Computed values

Crystal  Symmetry  Case  Theory  Result
Rh2PtAl4  R-3m  -  HISS+SOC  calculated energy gap 0.00 eV
tetragonal Al4Pd5Y  P4/mmm  -  PET-OMat-S (machine-learned potential)  V/N 15.8 Å³ per atom
orthorhombic CdCsSe3Y  Cmcm  holes  HSE06 + SOC  maximum PF/τ at room temperature 6.0 ×10¹⁰ W/(m K² s); maximum PF/τ at 600 K 14 ×10¹⁰ W/(m K² s); maximum PF/τ at 900 K 20 ×10¹⁰ W/(m K² s)
cubic NbSn(100) surface  P2_13  -  r²SCAN  work function φ 4.12 eV